DFT results

1. Cr3Ir [Pm-3n]: HSEsol unit cell volume (8 atoms) 109.8 Å³
2. ordered In₀.₅Ga₀.₅Sb [Pmc2₁, No. 26]: DFT-PBE unit cell volume (8 atoms) 265.3 Å³
3. Hf₂ZrS₆ [C2/m, No. 12]: PET-OMAD-S+D3(BJ) (machine-learned potential) unit cell volume (Z = 2) 365.6 Å³
4. Zr₃MoSi₄ [Pm, No. 6]: DFT-PBE unit cell volume 134.5 Å³, number of atoms in the cell 8
5. BaZn₂Si [P6₃/mmc, No. 194]: DFT (r2SCAN) unit cell volume 188.3 Å³, number of atoms in the cell 8, volume per atom 23.54 Å³
6. AuAlSeTe [R3m, No. 160]: SevenNet-0 (machine-learned potential) unit cell volume (hexagonal axes, Z = 3) 341.2 Å³
7. La₃AuN [Cmcm, No. 63]: r²SCAN+rVV10 unit cell volume (20 atoms) 510.6 Å³
8. KAgF3 [R-3c]: DFT (r2SCAN) unit cell volume (hexagonal axes) 475.5 Å³, number of formula units Z 6
9. Au2AlGaSe4 [I222]: PBEsol+D3 unit cell volume 350.8 Å³, number of formula units Z 2, volume per atom 21.92 Å³
10. V₂WIn [P4/mmm, No. 123]: HISS unit cell volume 62.70 Å³, number of atoms in the cell 4, volume per atom 15.68 Å³
11. La₃Cu [Pnma, No. 62]: DFT (r2SCAN) unit cell volume 510.9 Å³, number of atoms in the cell 16
12. nickel monosilicide (NiSi) [C2/m, No. 12]: DFT (r2SCAN) unit cell volume (Z = 8) 189.6 Å³
13. cubic Laves phase yttrium dialuminide: HSEsol unit cell volume 476.6 Å³, number of formula units Z 8
14. pure-silica chabazite (SiO₂): DFT (r2SCAN) unit cell volume (hexagonal axes, Z = 36) 2377 Å³
15. Mg2GeSiN4 [I-4]: PET-OMat-S (machine-learned potential) unit cell volume 182.9 Å³, number of atoms in the cell 16, volume per atom 11.43 Å³
16. Mn₂Fe₃Si [I4₁/amd, No. 141]: DFT (r2SCAN) unit cell volume (24 atoms) 284.2 Å³